r2SCAN meta-GGA run on B2 RuHf (space group Pm-3m, cubic) finished: scattering efficiency of the strongest Raman-active phonon = 0 ×10⁻⁹ per cm per sr, Raman efficiency summed over all modes = 0 ×10⁻⁹ per cm per sr